Computed values

- Sn2ZrHfAs2 (space group Ima2, #46): DFT (PBEsol) unit cell volume 1008 Å³, number of atoms in the cell 48
- ZnGePAs (space group R3m): PET-OMAD-S (machine-learned potential) unit cell volume (hexagonal axes, 12 atoms) 253.8 Å³
- FeMoCr2 (space group Fm-3m, #225): DFT (r2SCAN) (remark: not the ground state; doubtful) unit cell volume (16 atoms) 205.8 Å³
- AlRbAsH (space group P63mc, #186): MACE-MPA-0+D3(BJ) (machine-learned potential) unit cell volume 181.1 Å³, number of atoms in the cell 8
- ULi3O4 (space group Cmmm, #65): SevenNet-l3i5 (machine-learned potential) unit-cell volume (Z = 2) 182.1 Å³
- BaHSI (space group P63mc): SevenNet-0 (machine-learned potential) volume of the conventional unit cell (8 atoms) 277.8 Å³, volume per atom 34.73 Å³
- Ga3Pt4La2Si (space group P-4m2, #115): DFT (r2SCAN) volume of the conventional unit cell (Z = 1) 192.2 Å³
- Nb6ZrS8 (space group P-6m2, #187): DFT (r2SCAN) cell volume (15 atoms) 253.1 Å³, volume per atom 16.87 Å³
- zinc telluride (space group R3m, #160): SevenNet-0 (machine-learned potential) cell volume (hexagonal axes, 36 atoms) 1065 Å³
- orthorhombic germanium monosulfide (space group Pnma, #62): optB86b-vdW conventional cell volume (Z = 4) 165.5 Å³, volume per atom 20.69 Å³
- CaBaS2 (space group R-3m, #166): hybrid DFT (HSE06) volume of the unit cell (hexagonal axes) 333.2 Å³, number of formula units Z 3, volume per atom 27.77 Å³
- SnSc3 (space group Pm-3m, #221): DFT (PBEsol) unit-cell volume 87.60 Å³, number of formula units Z 1